Simulation summary

B2O6RbSb in Cc | r2SCAN meta-GGA | bulk modulus: 68 GPa
HfS2 (hafnium disulfide) in P21/m, at 600 K | r2SCAN meta-GGA | frequency below which heat is carried in 100 nm grains (50%): 68 cm-1 | frequency below which heat is carried in 100 nm grains (90%): 231 cm-1